Calculated properties

Q: What does DFT (r2SCAN) give for FePd9Ga2 [P4/mmm]?
A: The volume of the unit cell (Z = 1) is 174.8 Å³.

Task: estimate the PET-OMat-S (machine-learned potential) result for NaCsTeSe [No. 156].
Answer: unit cell volume 166.7 Å³ and number of formula units Z 1

Q: What does DFT (PBE) give for perovskite-type Rh₃HoB?
A: The conventional cell volume (Z = 1) is 73.50 Å³.

Task: estimate the DFT (PBEsol) result for Fe₂VTaP₂ [No. 31].
Answer: volume of the conventional unit cell (12 atoms) 142.3 Å³

Task: estimate the DFT (PBEsol) result for Ga2HfZrP4F2 [Imm2].
Answer: unit cell volume 375.9 Å³ and number of formula units Z 2

Task: estimate the PBEsol+D3(BJ) result for aluminum(III) oxide [No. 160].
Answer: volume of the conventional unit cell (hexagonal axes, 15 atoms) 136.1 Å³

Task: estimate the DFT (PBE) result for AlInBPAs2 [C2221].
Answer: unit-cell volume (24 atoms) 501.2 Å³

Q: What does DFT (PBE) give for RhLaTe [No. 62]?
A: The cell volume V (12 atoms) is 297.8 Å³.